First-principles data

- BaSrCl2Br2 in P4mm: DFT-PBEsol static ε_r 8.2